First-principles data

r²SCAN+rVV10 gives KAuTe (Pmma) a formation energy of -0.72 eV/atom. HSE06 gives ZnTeO4 (P2/c, #13) a formation energy of -1.12 eV/atom. PBE gives Ta2CS2 (tantalum carbosulfide) (R3m, #160) a formation energy of -0.69 eV/atom. r2SCAN predicts that SrGeTeS (Pmn21, #31) has a formation energy of -1.20 eV/atom. r²SCAN+rVV10 predicts that BSeBr (Pnma, #62) has a formation energy of -0.30 eV/atom. r²SCAN+rVV10 gives Rb2BaPb intermetallic (Fm-3m, #225) a formation energy of -0.11 eV/atom. r2SCAN gives D022-Mn3Ga (I4/mmm) a formation energy of -0.17 eV/atom. HSE06+D3 predicts that K2CaGe2Te2O12 (P-3, #147) has a formation energy of -1.70 eV/atom.